Computed values

WS2 (R3m, no. 160) (at a pressure of 3 GPa) was studied in rev-vdW-DF2, where its calculated E_g (direct) equals 1.956 eV. Measurements on WS2 (3R, R3m) at ambient pressure find a smallest direct gap of 2.06 eV (77 K, A exciton transition energy, exciton binding not added).
CuFeCr4Se8 (F-43m, no. 216) was studied in r²SCAN, where its conduction band edge spin splitting equals 0.78 eV.
Within r²SCANh, Lu3SbO7 (Cmcm, no. 63) is found to have an E_form of -3.22 eV/atom.
Hg2TaOF5 (P-1) was studied in HSE06, where its calculated lowest direct bandgap equals 4.30 eV.
Within r²SCAN, LiMgH2(BH4) (P-1, no. 2) is found to have a magnetic moment per atom of 0.00 μ_B/atom.
SrPtP (P-6m2) was studied in phonons alone in PBEsol, at 300 K, where its electron λ_mfp(300 K) equals 5.3 nm.
Within HSE06, Li5N2H (Imm2, no. 44) is found to have a calculated lowest direct bandgap of 2.49 eV.
NbOF3 (Imm2, no. 44) was studied in HSE06+D3, where its calculated lowest direct bandgap equals 5.86 eV, its density equals 4.16 g/cc and its ΔE vs. competing phases equals 70 meV/atom.
LuAgPo2 (P3m1) was studied in HSE06, where its E_form equals -0.77 eV/atom.
Within r²SCAN, GdPdSb2 (P4/nmm, no. 129) is found to have a magnetic moment per atom of 0.00 μ_B/atom.
HfAuAl (Pnma) was studied in a learned potential, quasi-harmonic to first order, on a structure that the potential relaxed and DFT didn't, where its average linear thermal expansion coefficient at 300 K (machine-learning potential) equals 9.9 10⁻⁶/K, its average coefficient of linear thermal expansion between 300 and 1000 K from a machine-learned interatomic potential equals 10.3 10⁻⁶/K, its Grüneisen γ (300 K, ML potential) equals 2.02, its constant-volume temperature derivative of pressure at 300 K from a machine-learned force field equals 4.39 MPa/K, its lattice thermal expansion coefficient (1/a)(da/dT) at 300 K with an ML potential equals 8.8 10⁻⁶/K and its linear thermal expansion coefficient along the b axis at 300 K from a machine-learned potential equals 11.3 10⁻⁶/K.
AgBiSn2Se4 (Cm) was studied in HSEsol, where its calculated bandgap energy equals 0.41 eV.